At the TPSS level, cubic TaRuRhGa (F-43m) shows a unit cell volume of 236.7 Å³ and a number of formula units Z of 4.
At the r2SCAN+rVV10 level, monoclinic Cs2CuNbTe4 (C2) shows a cell volume of 620.6 Å³ and a number of atoms in the cell of 16.
According to AM05, YTaO4 (I-4m2) has a unit cell volume of 176.0 Å³ and a number of formula units Z of 2.
At the DFT (r2SCAN) level, monoclinic copper(II) niobate shows a unit cell volume (Z = 4) of 411.1 Å³.